Within r2SCAN, B2 NiAl [Pm-3m] is found to have a rigidity modulus of 84 GPa and an E-modulus of 218 GPa. In experiments on it, the shear modulus is 71.5 GPa (B2, 298 K) and the Young's modulus is 188 GPa (B2, polycrystal, 298 K, stoichiometric).